Formula  Space group  Theory  Result
YGeO3  P41212  r2SCAN meta-GGA  cell volume 546.0 Å³; number of atoms in the cell 40
hexagonal RhCu  P-6m2  PW91  cell volume 26.78 Å³; number of atoms in the cell 2; volume per atom 13.39 Å³
Mo2Ti3Mn  R-3m  HSE06 hybrid DFT  cell volume (hexagonal axes, Z = 3) 271.9 Å³
orthorhombic BaHgSe2  Pnma  r²SCAN+rVV10  cell volume 499.0 Å³; number of formula units Z 4
delta′-dititanium nitride  -  DFT (PBEsol)  cell volume (Z = 4) 147.9 Å³; volume per atom 12.33 Å³
triclinic TlIn3H4Se4  P1  MACE-MPA-0+D3(BJ) (machine-learned potential)  cell volume 306.7 Å³; number of atoms in the cell 12
monoclinic ordered GaAlTe1.5Se1.5  Cm  optB86b-vdW  cell volume (20 atoms) 521.6 Å³
triclinic SrRu2Te5  P-1  r2SCAN meta-GGA  cell volume (Z = 4) 964.5 Å³
hexagonal MnGa2Al6  P-62m  HSE06 hybrid DFT  cell volume 139.9 Å³; number of formula units Z 1
tetragonal Na2CuPS4  I-42m  r2SCAN meta-GGA  cell volume 346.3 Å³; number of atoms in the cell 16; volume per atom 21.65 Å³
PbSi3C2Ge2  P3m1  GFN1-xTB (tight binding)  cell volume 138.8 Å³; number of formula units Z 1; volume per atom 17.35 Å³
hexagonal Hf2In2N  P-6m2  r2SCAN meta-GGA  cell volume (10 atoms) 187.5 Å³